Simulation summary

| Compound | Space group | Functional | Result |
|---|---|---|---|
| Bi$_{3}$Se$_{4}$(0001) [R$\bar{3}$m] deposited on YbPd(111) [Pm$\bar{3}$m] | - | r2SCAN+rVV10 | work of separation W$_{sep}$ 2.75 J m⁻²; smallest cross-interface atomic separation 2.62 Å; contact potential difference Φ(Bi$_{3}$Se$_{4}$) − Φ(YbPd) 1.74 eV |
| WZr$_{3}$N$_{6}$ | Cmc2$_{1}$, No. 36 | r2SCAN | upper-bound estimate of the polarization reversal barrier E$_{b}$ 545 meV/atom; upper limit on the depth of the polar energy well 167 meV/atom; upper bound on the ideal switching field 288 MV/cm; nonpolar reference energy per atom above the polar state 167 meV/atom |